Calculated properties

## La5NiTe2 in Pbam, (100) surface, 8.1 Å film
PBEsol+DMFT results
Sommerfeld constant: 27.216 mJ/(mol K²)

## Cu1 In2 O4 in I4/mmm
PBEsol+DMFT results
Sommerfeld constant: 9.534 mJ/(mol K²)

## Nb1 Ru3 V1 W1 in P4mm
PBEsol+DMFT results
Sommerfeld constant: 15.540 mJ/(mol K²)

## IrCo2GeSi2 in Amm2
PBEsol+DMFT results
Sommerfeld constant: 12.384 mJ/(mol K²)

## Mg2 Pd4 Sn3, (001) film, ~9 Å thick ({0001} of the parent hexagonal lattice), outermost Sn replaced by Si
PBEsol+DMFT results
Sommerfeld constant: 8.136 mJ/(mol K²)

## H6 K2 Ni1 Pd1 in P$\bar{3}$m1
PBEsol+DMFT results
Sommerfeld constant: 3.26 mJ/(mol K²)

## Ag2 Cu3 Rh1 in P3m1
PBEsol+DMFT results
Sommerfeld constant: 12.180 mJ/(mol K²)

## Rh3 V1 in Pm$\bar{3}$m, +2.4% (111) biaxial strain
PBEsol+DMFT results
Sommerfeld constant: 7.060 mJ/(mol K²)

## Ir2RhCo3 in P3m1
PBEsol+DMFT results
Sommerfeld constant: 65.76 mJ/(mol K²)

## Fe1 Rh1 Ta1 in P6$_{3}$/mmc
PBEsol+DMFT results
Sommerfeld constant: 5.748 mJ/(mol K²)

## (110) Co2 Ga1 Ge1 surface in Fm$\bar{3}$m, film 4.0 angstroms in thickness
PBEsol+DMFT results
Sommerfeld constant: 22.532 mJ/(mol K²)

## (110) Co1 Rh2 Ru1 surface in P4/mmm, film 7.5 angstroms in thickness
PBEsol+DMFT results
Sommerfeld constant: 46.52 mJ/(mol K²)

## Al1 Mn4 Ni3 in Immm
PBEsol+DMFT results
Sommerfeld constant: 62.144 mJ/(mol K²)

## In1 Ni2 Pd1 in P4/mmm
PBEsol+DMFT results
Sommerfeld constant: 28.368 mJ/(mol K²)

## Hf1 Mo1 Nb2 O6 in R3, in the unit cell of HfV$_{2}$MoO$_{6}$
PBEsol+DMFT results
Sommerfeld constant: 18.60 mJ/(mol K²)

## Ba1 C2 Ru2 in I4/mmm
PBEsol+DMFT results
Sommerfeld constant: 5.150 mJ/(mol K²)

## Zr3NbS8 in R-3m, sheet, 1 layer
PBEsol+DMFT results
Sommerfeld constant: 20.94 mJ/(mol K²)

## Co4 Ir1 Rh5 in Cmmm
PBEsol+DMFT results
remark: not the ground state
Sommerfeld constant: 82.14 mJ/(mol K²)

## MoTaO4 in P-421m
PBEsol+DMFT results
Sommerfeld constant: 9.948 mJ/(mol K²)

## Ru5Co2Ni in R-3m
PBEsol+DMFT results
Sommerfeld constant: 163.44 mJ/(mol K²)

## Nb3 Ni2 Ta1 in Fmm2
PBEsol+DMFT results
Sommerfeld constant: 19.950 mJ/(mol K²)

## Ag1 Ni1 Sc2 in Fm$\bar{3}$m
PBEsol+DMFT results
Sommerfeld constant: 8.332 mJ/(mol K²)

## (100) Pd4 Sn1 surface in Fdd2, film 7.2 angstroms in thickness
PBEsol+DMFT results
Sommerfeld constant: 3.515 mJ/(mol K²)

## B2 Ni2 Pd1 Ru1 in Fmm2
PBEsol+DMFT results
Sommerfeld constant: 8.610 mJ/(mol K²)